formula; space group; method; states at Fermi level with spin-orbit coupling [per eV per atom]
Sr2Pd12Sb7; P-3; DFT-r2SCAN; 0.48